First-principles data

Crystal	Symmetry	Case	Theory	Remark	Result	measured
TlAg2CrF8	P2/m	-	r2SCAN + spin-orbit coupling	-	magnetic anisotropy energy density 0.056 MJ/m³; anisotropy energy E_ani 0.064 meV per magnetic atom	-
SrCo12B6	R-3m	-	r²SCAN	-	maximum atomic magnetic moment μ_max 1.37 μB; magnetic polarization J 0.63 T; magnitude of the spin polarization at the Fermi level 13 %; energy of the lowest non-ferromagnetic order relative to the ferromagnetic state 5 meV per magnetic atom	-
Ta2Nb10Sn3As	Pmmm	-	r²SCAN	-	11 component of the elastic stiffness tensor in Voigt notation 285 GPa; 12 component of the elastic stiffness tensor in Voigt notation 127 GPa; 13 component of the elastic stiffness tensor in Voigt notation 114 GPa; 22 component of the elastic stiffness tensor in Voigt notation 269 GPa; 23 component of the elastic stiffness tensor in Voigt notation 143 GPa; 33 component of the elastic stiffness tensor in Voigt notation 274 GPa	-
cotunnite hafnia	Pnma	biaxially strained by +2.4% in the (001) plane	GGA-PBEsol	-	lowest ω_opt(Γ) (< 0 if imaginary) 81.53 cm-1; mean electronic dielectric constant ε_∞ 5.812; n_avg (long-wavelength limit, mean over directions) 2.411	unstrained HfO2 (phase not stated): electronic permittivity = 4 (from refractive index squared), refractive index = 1.95 (infrared)
(110)-oriented Fe5Ga2B2 surface	Cmce	outermost layer half a plane of Fe, subsurface Fe and B	r²SCAN	-	atom-projected moment m of the Fe atoms closest to the surface 2.93 μB	-
Zn3AsBrCl2	Pm	-	HSE	doubtful: it includes the strain energy of another functional's geometry	mixing enthalpy with respect to Pm Zn3AsCl3 and Pm Zn3AsBr3 6.424 meV per atom	-
defect chalcopyrite zinc gallium telluride	-	-	r²SCAN	-	computed bandgap 1.5 eV	band gap = 1.35 eV (defect chalcopyrite, 298 K, structure assignment uncertain)
ScCu4Cd	F-43m	+2.4% biaxial strain in the (110) plane	GGA-PBEsol	-	lowest ω_opt(Γ) (< 0 if imaginary) 103.4 cm-1	-
HfZr2TiN	P4/mmm	-	r²SCAN	-	bare intraband plasma frequency ħω_p 3.00 eV; smallest eigenvalue of the unscreened plasma frequency tensor 2.92 eV; energy of the lowest plasmon mode 17.07 eV; localized surface plasmon resonance quality factor −ε_1/ε_2 at 633 nm 0.03; absorptance averaged over the solar spectrum in the opaque limit 44 %; luminous transmittance T_lum for a 10 nm thin film 29 %	-
BiZn15V16O48	P1	-	r2SCAN+U	the magnetic order is undecided	maximum atomic magnetic moment μ_max 1.44 μB; magnetic polarization J 0.23 T; energy of the lowest non-ferromagnetic order relative to the ferromagnetic state 0.0 meV per magnetic atom	-
Ga0.6875In0.3125P/Ga0.25Al0.75As heterojunction, coherently strained to (001)-oriented GaAs	-	-	HSE06 + spin-orbit coupling	-	conduction-band edge of Ga0.25Al0.75As above that of Ga0.6875In0.3125P -0.002 eV; valence-band edge of Ga0.6875In0.3125P above that of Ga0.25Al0.75As 0.002 eV; computed energy gap of Ga0.6875In0.3125P 1.960 eV; computed energy gap of Ga0.25Al0.75As 1.961 eV	-
BeTe	F-43m	-	PBE+D3	-	formation energy per atom -0.3 eV atom⁻¹	-
InAsF6	R-3	-	r²SCAN	-	average on-site force constant of In 18 N/m; average on-site force constant of As 808 N/m; average on-site force constant of F 176 N/m	-
Pb4ZnSe4Te	P3m1	-	GFN1-xTB (tight binding)	-	lowest ω_opt(Γ) (< 0 if imaginary) 24.59 cm-1	-
NH4FeBr3	P1	-	r2SCAN+U+rVV10	-	net magnetic moment μ 0.0 μB/atom	-
CuZnSn2As4	I-4	-	r2SCAN+rVV10	-	interband part of Im ε(ω) at a photon energy of 3 eV 8.9; interband part of Im ε(ω) at a photon energy of 5 eV 12	-
ordered Ba0.5Ca0.5Sb2	Pm	-	HSE	-	computed band gap with SOC 0.00 eV	-
lithium perchlorate (LiClO4)	Pnma	-	r²SCAN	-	G-modulus 18 GPa; Young's modulus E 45 GPa	-
ZnAl4	I4/m	-	r²SCAN	-	net magnetic moment μ 0.0 μB/atom	-
Ba2NpMoO6	I4/m	-	r2SCAN+U	-	distance to the convex hull 28 meV per atom; volumetric mass density 7.66 g/cm3	-
Cs2SrCl4	I4/mmm	-	GGA-PBEsol	-	orientationally averaged effective hole mass (harmonic average) 3.088 mₑ	-
Na3Mg2IrO6	C2/m	-	r²SCAN	-	site-averaged Ir spin moment (incl. induced contributions) 2 μB	-
MoMn4Zn	F-43m	-	r²SCAN	-	site-averaged Mn spin moment (incl. induced contributions) 1.81 μB	-
MgZn3Se2Te2	Cmm2	-	evGW0@r2SCAN	-	computed E_g^dir 2.473 eV	-
Ba2BiV3O11	P21/c	-	r²SCAN	-	CBM effective mass 6.80 mₑ	-
TaNiRuIr	Pmmm	neutral tantalum vacancy, Ta-rich chemical potentials	r²SCAN	-	defect formation energy (no ionic relaxation) 4.78 eV; net magnetic moment change Δμ 0.0 μB	-
MgAs2	Pna21	-	GGA-PBEsol	-	static dielectric constant 11	-
antimony tribromide (SbBr3)	P-1	at p = 4 GPa	PBEsol+D3(BJ)	-	computed E_g^dir 1.956 eV	-
CuAl5Se8	C2	-	r²SCAN	-	11 component of the elastic stiffness tensor in Voigt notation 87.1 GPa; 12 component of the elastic stiffness tensor in Voigt notation 35.5 GPa; 13 component of the elastic stiffness tensor in Voigt notation 11.7 GPa; 22 component of the elastic stiffness tensor in Voigt notation 70.1 GPa; 23 component of the elastic stiffness tensor in Voigt notation 35.1 GPa; 33 component of the elastic stiffness tensor in Voigt notation 87.3 GPa	-
ScH2Br	R-3m	-	r2SCAN+rVV10	-	mean net atomic charge of Sc from Bader analysis 1.82 e; mean net atomic charge of H from Bader analysis -0.60 e; mean net atomic charge of Br from Bader analysis -0.62 e	-
Rb2LiInAs2	Ibam	-	r2SCAN+rVV10	-	size of the Li NMR quadrupolar coupling C_Q 0.077 MHz; highest Li NQR frequency 0.043 MHz; In-site V_zz -1.73 ×10²¹ V/m²; EFG asymmetry (In) 0.91; size of the In NMR quadrupolar coupling C_Q 32.2 MHz; highest In NQR frequency 5.00 MHz	-
MnAu5Zn6	Immm	-	r²SCAN	-	magnetic polarization J 0.26 T; DOS spin polarization at E_F -15 %	-